Computed values

Crystal & Space group & Method & Density [g/cm³] & Energy above competing phases [meV/atom] & Cohesive energy [eV/atom] \\
\hline
NaCa3AlAs2Se2 & C2/c & r2SCAN+rVV10 & 3.63 & 22 & 4.10 \\